First-principles data

Sc2HfRh3 [P4/mmm]; r2SCAN; density of electronic states at ε_F 0.66 per eV per atom
NbWNi6 [Pmm2]; r2SCAN; magnetic moment per atom 0.00 μB per atom
MgRhF6 [P3]; SevenNet-0 (machine-learned potential); E_f -2.16 eV atom⁻¹
Mg3CoFe8O16 [I-42d]; r2SCAN+U; E_f -1.95 eV atom⁻¹